With r2SCAN with HSE06 band edges, we obtain for Se on As's site in CdAl4As4Se in R3m (site 3a at 0 0 0.05, in the growth that favours it most) a defect formation energy at mid-gap of 0.19 eV.
Calculations on the point defect S_i in Sr3B2S6 in C2/c (in the growth that favours it most) with r2SCAN with HSE06 band edges (remark: further charges may be stable) yield a defect formation energy at mid-gap of 0.90 eV.
With r2SCAN with HSE06 band edges, we obtain for Ca vacancy in Ca5(BO3)3F in Cm (site 4b at 0.11 0.38 0.29, in the growth that favours it most) a defect formation energy at mid-gap of 0.24 eV.
With r2SCAN with HSE06 band edges, we obtain for the point defect Pd_i in beta-Ga2O3 (in the growth that favours it most) (remark: further charges may be stable) a defect formation energy at mid-gap of 3.84 eV.